First-principles data

[PET-OMat-S (machine-learned potential)] MgCd3Zn3S7 (space group #160): ΔEf = -0.80 eV atom⁻¹
[r2SCAN] Ca3NiSi6 (space group #160): signed distance to the hull of all other phases (positive above) = 21 meV atom⁻¹, density of states at the Fermi energy = 0.26 per eV per atom
[r²SCAN+rVV10] YNiTiS5 (space group #143): ΔEf = -1.40 eV atom⁻¹
[HSE06] LiSrP3O9 (space group #2), (010) surface, outermost layer O, subsurface O, O and P, from the bulk band edges: surface IP = 9.55 eV
[r2SCAN] ThMo6Se2S6 (space group #148): magnetization M = 0.00 Bohr magnetons per atom
[r2SCAN] NaZnAs (space group #129), calculated at 300 K: lattice thermal conductivity = 2.6 W m⁻¹ K⁻¹, isotopically pure κph = 2.7 W m⁻¹ K⁻¹, phonon thermal conductivity κph in grains of size 100 nm = 2.2 W m⁻¹ K⁻¹, lattice contribution to the thermal diffusivity = 1.3 mm²/s, heat capacity at constant volume (Cv) = 1.97 MJ/(m³ K), mode-heat-capacity-weighted average anharmonic linewidth as a percentage of frequency = 2.7
[HSE06] hexagonal BN, Al-vacancy pair (Al(B)–V(B)) (remark: Al_B–v_B(-3) has rearranged away from the named sites; Al_B–v_B(-3) may not be converged; shallow levels aren't counted): q_min (most negative stable charge) = -3 e
[r²SCAN+rVV10 with HSE06 band edges] cubic NaF(100)/orthorhombic Cu2CdGeS4(110) interface: band offset VBM(film) − VBM(substrate) = -3.92 eV, band offset CBM(film) − CBM(substrate) = 3.22 eV
[r²SCAN+rVV10] C10H17NO3 (space group #4): N 2p electron count per atom (filled states) = 3.4, DOS-weighted average of E − E_VBM over occupied N 2p states = -4.39 eV
[PBEsol] VCu2Al (space group Fm-3m): lowest optical phonon frequency at Γ (imaginary shown as negative) = 151.8 cm^-1, 589 nm reflectivity = 41.21 %, refractive index n (λ = 193 nm) = 1.330, imaginary part of the refractive index at 193 nm = 2.540
[r2SCAN] Sc4InN3 (space group #194): square root of the c-axis mean-square displacement (MSD) of Sc at 298 K = 0.059 Å, root mean square atomic displacement (Sc, ⊥ c, 298 K) = 0.059 Å, square root of the c-axis mean-square displacement (MSD) of In at 298 K = 0.069 Å, root mean square atomic displacement (In, ⊥ c, 298 K) = 0.093 Å, square root of the c-axis mean-square displacement (MSD) of N at 298 K = 0.067 Å, root mean square atomic displacement (N, ⊥ c, 298 K) = 0.063 Å
[r2SCAN] B2 ScMg, (110) surface, outermost layer ScMg, subsurface ScMg: outward relaxation of surface Sc atoms relative to the slab center = -0.19 Å, outward relaxation of surface Mg atoms relative to the slab center = 0.10 Å
[r2SCAN] Al6N2P3As (space group #8), Zn-on-Al substitution (site 6 of 6), on 1 of 18 sublattice sites: substitution energy = 1.49 eV
[r²SCAN+SOC] Cu2Cr3TiSe8 (space group #166): Cu orbital moment for magnetization along the c axis = 0.005 μB, m_orb(Cu) for M ∥ a = 0.006 μB
[HSE06] CaCuF5 (space group #14): calculated smallest direct gap = 3.71 eV
[r2SCAN] CuMgO2 (space group I41/amd): ratio of bulk to shear moduli (K/G) = 1.67, compressional wave velocity = 7.26 km/s, transverse sound velocity = 4.19 km/s, average sound speed v_avg = 4.65 km/s, Debye temperature (ΘD) = 653 K, minimum phonon thermal conductivity = 1.9 W m⁻¹ K⁻¹
[r2SCAN] Hf4TaC5 (space group #166): color coordinate L* = 70, redness (a*) = 0.00, yellowness (b*) = 4, C* (CIELAB color) = 4
[r²SCAN+U] CrO (space group #66): maximum phonon wavenumber = 700 cm^-1, ωLO,max at Γ = 698 cm^-1, phonon band centre = 354 cm^-1, Debye temperature from the first moment of the phonon density of states = 679 K, maximum phonon gap = 20 cm^-1, vibrational zero-point energy = 65.8 meV atom⁻¹
[BLYP] Sc3Ni (space group #63): near-Fermi-level density of states (DOS, window half-width ≈ 0.2 eV) = 1.490 states/eV per atom
[r2SCAN] Sr2AgCuF8 (space group #2): incompressibility = 49 GPa
[revTPSS] PbMgSnS3 (space group #44) (remark: doubtful: the gap is so narrow that the bands may be inverted): hole conductivity effective mass (directional harmonic mean) = 0.341 mₑ
[DD-RSH-CAM] Ge2LaNbO6 (space group R3): calculated bandgap energy = 4.02 eV
[r2SCAN] Zr2CN (space group #123): incompressibility = 249 GPa
[HSE06] ZnAs2 (space group #14), Se-on-As substitution, Wyckoff position 4e at (0.07, 0.74, 0.89) (remark: further charges may be stable): (1+/1−) charge transition level above the VBM = 0.87 eV, (1+/1−) charge transition level below the CBM = 0.04 eV
[r²SCAN+U] MnGeTeO6 (space group P-31c): principal component of the electric field gradient at the manganese site = -0.91 ×10²¹ V/m², EFG asymmetry parameter η at the Mn site = 0.00, modulus of the manganese nuclear quadrupole coupling e²Qq/h = 7.24 MHz, highest-frequency Mn NQR line = 2.17 MHz, principal component of the electric field gradient at the germanium site = 2.09 ×10²¹ V/m², EFG asymmetry parameter η at the Ge site = 0.00
[r2SCAN] Sc6BiAs2Se3 (space group #12): DOS at the Fermi level (SOC included) = 0.43 per eV per atom
[HSE06+SOC] BiIn3S6 (space group #11), conduction electrons: S (600 K, doping 1e+18 cm⁻³) = -613 uV/K, S (600 K, doping 1e+19 cm⁻³) = -414 uV/K, S (600 K, doping 1e+20 cm⁻³) = -216 uV/K
[r2SCAN] Zr6InAl (space group #200): imaginary dielectric function ε2 (interband only) at 3 eV = 11, imaginary dielectric function ε2 (interband only) at 5 eV = 7.0
[PBEsol] Y2SbO2 (space group #139): incompressibility = 79 GPa
[r2SCAN] Sr2Cu2TeSeF2 (space group #99): conduction-band Fröhlich electron–phonon coupling constant = 1.24, e⁻ polaron binding energy = 36 meV, polaron effective mass m*p (electron) = 0.39 mₑ, mean LO phonon frequency ωLO = 28 meV
[r²SCAN+rVV10] C8H5NOS2 (space group Pna21): conduction-band density-of-states effective mass = 3.7 mₑ, effective density of states at the conduction band edge at 300 K = 1.8e+20 per cm³, energy difference between the first and second conduction bands = 0.00 eV, hole effective mass = 11 mₑ, hole density-of-states effective mass = 18 mₑ, Nv at 300 K = 1.8e+21 per cm³
[HSE12s] FeCo4Ga3 (space group #123): calculated bandgap energy = 0.00 eV